compound & symmetry & method & bulk modulus [GPa] \\
\hline
Pt4GaSi3 & Pm & DFT (r2SCAN) & 184 \\